DFT results

When rock-salt LaAs (space group Fm-3m) is calculated with r2SCAN+rVV10, the band center ε_4p − E_F of occupied As states is -1.57 eV.

When trigonal La3ZnGa2 (space group P-3m1) is calculated with r2SCAN, the per-atom electron population of the occupied La(5d) states is 2.3, the band center ε_5d − E_F of occupied La states is -1.74 eV, the per-atom electron population of the occupied La(4f) states is 0.2, the band center ε_4f − E_F of occupied La states is -0.93 eV, the per-atom electron population of the occupied Zn(3d) states is 9.9 and the band center ε_3d − E_F of occupied Zn states is -7.23 eV.